Simulation summary

BiSc3S6 (P21/m) by r²SCAN => unit-cell volume (Z = 2) 420.0 Å³
Y2Ga3Al3 (Pmmm) by r²SCAN => unit-cell volume 152.3 Å³, number of atoms in the cell 8
Gd3Mg3TlIn2 (P-62m) by r²SCAN => unit-cell volume 233.4 Å³, number of formula units Z 1, volume per atom 25.93 Å³
Bi2MgI2 (R-3m) by r2SCAN+rVV10 => unit-cell volume (hexagonal axes, Z = 3) 559.8 Å³
YPtPb (P-62m) by GGA-PBE => unit-cell volume (9 atoms) 208.2 Å³
CdSn4S5 (I4/mmm) by GGA-PBEsol => unit-cell volume (20 atoms) 462.0 Å³
Ti4IrAg (P4/mmm) by r²SCAN => unit-cell volume 97.74 Å³, number of atoms in the cell 6, volume per atom 16.29 Å³
Ca3CdRu2Zn6 (R3m) by r²SCAN => unit-cell volume (hexagonal axes, 36 atoms) 643.9 Å³, volume per atom 17.89 Å³
bromine monochloride (BrCl) (Cmcm) by PET-MAD-S 1.6+D3(BJ) (machine-learned potential) => unit-cell volume (8 atoms) 227.9 Å³
Sr2MoAgO6 (C2/m) by GGA-PBEsol => unit-cell volume (Z = 2) 269.5 Å³, volume per atom 13.47 Å³
HfZr3Ti3Al (P3m1) by PET-OMAD-S (machine-learned potential) => unit-cell volume 308.4 Å³, number of atoms in the cell 16, volume per atom 19.28 Å³
LiMnAs (P4/nmm) by r2SCAN+rVV10 => unit-cell volume 102.7 Å³, number of atoms in the cell 6